First-principles data

r2SCAN predicts that Pd13Ga2 [#2] has a volume of the conventional unit cell of 221.8 Å³ and a number of atoms in the cell of 15.